DFT results

Compound	Space group	Method	Shear modulus G [GPa]	Elastic modulus [GPa]
CaV₂O₆ (calcium metavanadate)	C2/m, No. 12	r2SCAN meta-GGA	43	106